1. ordered Hf0.5Zr0.5FeIrAl (space group P-4m2, no. 115): r²SCAN magnetization M 0.00 μB/atom
2. AlCoTi (space group P-62m, no. 189): WC magnetization M 0.02 μB/atom
3. CuEuO7P2 (space group P-1, no. 2): r²SCAN+U magnetization M 0.55 μB/atom
4. AgAsMn2Te4 (space group I-42m, no. 121): HSE06 (remark: not the ground state) magnetization M 1.25 μB/atom
5. Ca4VF10 (space group C2/m): r²SCAN+U magnetization M 0.00 μB/atom
6. Mg2NbO6Ti (space group R3, no. 146): HISS magnetization M 0.10 μB/atom
7. NiPdPtGa (space group Pmmm): r²SCAN magnetization M 0.22 μB/atom
8. Na2NpSrTe4 (space group P2/m, no. 10): r²SCAN+rVV10 magnetization M 0.00 μB/atom
9. o-MoPRu: r²SCAN magnetization M 0.00 μB/atom
10. Fe5Ir (space group Cmmm, no. 65): r²SCAN magnetization M 2.44 μB/atom
11. Co2Fe2Mn (space group Fmm2, no. 42), +3.38% shear strain between [010] and [001]: AM05 magnetization M 1.91 μB/atom
12. Mg3Rh2Sb4 (space group R3, no. 146): r²SCAN+rVV10 magnetization M 0.00 μB/atom